Simulation summary

Within MACE-MPA-0 (machine-learned potential), TaRh [Pmma] is found to have a unit-cell volume (Z = 6) of 191.8 Å³ and a volume per atom of 15.98 Å³.
Within r2SCAN meta-GGA, RbBa2Ta3O10 [I4mm] is found to have a unit-cell volume of 513.3 Å³ and a number of formula units Z of 2.
SiSe2 [Ibam] was studied in r²SCAN+D3(BJ) (remark: doubtful: it relaxed to a cell whose proportions differ from the given one's by over 8%), where its unit-cell volume (Z = 4) equals 335.6 Å³ and its volume per atom equals 27.97 Å³.
HfZrH [Cmme] was studied in r2SCAN meta-GGA, where its unit-cell volume equals 196.4 Å³ and its number of formula units Z equals 4.
Hf3Pt2Si3 [Cmcm] was studied in r2SCAN meta-GGA, where its unit-cell volume (32 atoms) equals 525.4 Å³.
Within DFT (PBEsol), AuCu5 [P4/mmm] is found to have a unit-cell volume (Z = 1) of 74.18 Å³.
Within r²SCAN+U, Mn5O8 [R-3m] is found to have a unit-cell volume (hexagonal axes, Z = 3) of 541.3 Å³.
Within r2SCAN meta-GGA, HfRh2Sn2 [Pmmn] is found to have a unit-cell volume of 193.9 Å³ and a number of atoms in the cell of 10.
Within r2SCAN meta-GGA, YAuO2 [P63/mmc] is found to have a unit-cell volume of 132.0 Å³, a number of atoms in the cell of 8 and a volume per atom of 16.50 Å³.
KInThCl6 [P-6] was studied in r²SCAN+rVV10, where its unit-cell volume equals 235.3 Å³ and its number of atoms in the cell equals 9.
cubic perovskite SrSnO3 was studied in rigid-ion Morse (force field), where its unit-cell volume (Z = 1) equals 67.32 Å³ and its volume per atom equals 13.46 Å³.
Within DFT (PBEsol), LaRhGe [C2/m] is found to have a unit-cell volume (12 atoms) of 256.6 Å³.
Within r²SCAN+SOC, HfV2Si6 [C222] is found to have a unit-cell volume (18 atoms) of 246.4 Å³ and a volume per atom of 13.69 Å³.
Rh3Co7 [Amm2] was studied in r2SCAN meta-GGA, where its unit-cell volume equals 237.1 Å³, its number of atoms in the cell equals 20 and its volume per atom equals 11.85 Å³.
Within PBE+U, KMnF3 [Imma] is found to have a unit-cell volume (Z = 4) of 307.0 Å³.
Within r²SCAN+U+rVV10, Cu13O7 [C2/c] is found to have a unit-cell volume of 1006 Å³, a number of atoms in the cell of 80 and a volume per atom of 12.58 Å³.
Within r2SCAN meta-GGA, BaSn2O3 [C2/c] is found to have a unit-cell volume of 501.8 Å³ and a number of atoms in the cell of 24.
Within DFT (PBEsol), CsGeO6Br [P312] (remark: doubtful: two programs disagree under PBEsol) is found to have a unit-cell volume of 141.7 Å³ and a number of formula units Z of 1.
TaTi3CN [Imm2] was studied in r²SCAN+SOC, where its unit-cell volume equals 158.3 Å³ and its number of atoms in the cell equals 12.
WNiP2 [P63/mmc] was studied in r2SCAN meta-GGA, where its unit-cell volume equals 107.4 Å³ and its number of atoms in the cell equals 8.
Within r2SCAN meta-GGA, SrTl2Sn3 [Cmmm] is found to have a unit-cell volume of 355.4 Å³ and a number of atoms in the cell of 12.
Within DFT (PBE), GaP is found to have a unit-cell volume of 167.9 Å³ and a number of atoms in the cell of 8.
Within r2SCAN meta-GGA, SnSi5C4Ge2 [Cm] is found to have a unit-cell volume of 344.8 Å³ and a number of formula units Z of 2.
Within DFT (PBE), YScInN3 [I4mm] is found to have a unit-cell volume of 158.5 Å³, a number of atoms in the cell of 12 and a volume per atom of 13.21 Å³.
Hg2InAlI4 [P1] was studied in HSE06 hybrid DFT, where its unit-cell volume equals 354.0 Å³, its number of formula units Z equals 1 and its volume per atom equals 44.25 Å³.
CsNdSb4O12 [P-31m] was studied in r2SCAN meta-GGA, where its unit-cell volume equals 290.5 Å³ and its number of formula units Z equals 1.
TaW2ReSe8 [P-6m2] was studied in PBE+D3(BJ), where its unit-cell volume (Z = 1) equals 241.3 Å³.
Within r2SCAN meta-GGA, Ru2Ir2PtB5 [Imm2] is found to have a unit-cell volume (Z = 2) of 212.0 Å³.
orthorhombic perovskite YbVO3 was studied in r2SCAN meta-GGA, where its unit-cell volume (20 atoms) equals 217.2 Å³ and its volume per atom equals 10.86 Å³.
Within r2SCAN meta-GGA, MoPt2 [Immm] is found to have a unit-cell volume (Z = 2) of 90.66 Å³.
Within PET-MAD-S 1.6 (machine-learned potential), Na8Tl2Cl3F5Br2 [Pm] is found to have a unit-cell volume of 403.8 Å³ and a number of formula units Z of 1.
PbVO3Cl [Pnma] was studied in optB88-vdW, where its unit-cell volume equals 385.7 Å³ and its number of formula units Z equals 4.